First-principles data

Q: What does Hartree-Fock give for Bi₄Te₃SeS₂ (Cm, No. 8) (remark: doubtful: it includes the strain energy of another functional's geometry)?
A: The energy of mixing from Bi2Te2S and Bi2Se2S in the C2/m structure is 2.123 meV/atom.